Computed values

- Ir$_{3}$Te$_{2}$Se$_{4}$ (C2/m): r2SCAN computed band gap 0.00 eV
- CaMgPd$_{2}$Ge$_{2}$ (calcium magnesium palladium germanide) (P-3m1): r2SCAN unscreened plasma energy of free electrons 5.58 eV, least unscreened plasma energy over polarisations 2.88 eV, lowest plasmon 14.69 eV, plasmonic quality −ε1/ε2 at 633 nm 0.68, sunlight absorbed by an opaque piece 37 %, daylight through a 10 nm film 48 %